First-principles data

r²SCAN predicts that Mg2 Ra1 S3 (Immm, #71) has a theoretical band gap of 2.68 eV.

HSE gives C5H12ClN (P21/c) a theoretical band gap of 4.81 eV.

revPBE+D3 predicts that calcite-type magnesium carbonate has a theoretical band gap of 5.13 eV.

r²SCAN+rVV10 gives B1 barium monoxide a theoretical band gap of 2.27 eV. Experimentally, BaO (Fm-3m) has a band gap of 3.98 eV (NaCl structure, 2 K, direct, at X).

r²SCAN predicts that Pd3Se2 (R32) has a theoretical band gap of 0.00 eV.

r²SCAN+rVV10 gives C15H14Cl2FNO3 (P-1, #2) a theoretical band gap of 3.44 eV.

DD-RSH-CAM with spin-orbit coupling gives Al2 O7 Si1 Sr2 (P2_1, #4) a theoretical band gap of 8.22 eV. In experiments on Al2 O7 Si1 Sr2 (tetragonal, P-421m), the optical gap is 5.72 eV (powder, host absorption edge, undoped, diffuse reflectance).

DD-RSH-CAM gives Cd1 Mg1 O4 Zn2 (Pmm2, #25) a theoretical band gap of 3.64 eV.

DD-RSH-CAM predicts that As2 Ga1 In1 O1 Rb2 (Cm, #8) (pressure: 4 GPa) has a theoretical band gap of 2.19 eV.

r²SCAN+U gives Al1 Li1 Mg2 O8 V4 (C222, #21) a theoretical band gap of 2.21 eV.

r²SCAN predicts that Mg4In5 (I4/mmm) has a theoretical band gap of 0.00 eV.

HSE predicts that CrB-type manganese monoboride (under biaxial strain of +1% in the (001) plane) has a theoretical band gap of 0.00 eV. In the lab, unstrained MnB (Pnma) shows a band gap of 0 eV (a metal, no gap).